CoNi₅Zn₄ (#123); r2SCAN; energy above hull: 28 meV/atom; cohesive energy: 3.57 eV/atom; states at Fermi level: 0.43 per eV per atom; unenhanced Sommerfeld coefficient: 10.1 mJ/(mol K²); density: 8.94 g/cm³